formula  space group  system  method  mask-induced best-focus difference between two pitches [nm]  dense L/S contrast of the mask [%]
stannite Cu2CdGeSe4  I-42m  gap: HSE06  Meep, on r²SCAN+rVV10 with the gap of HSE06  6.1  98.5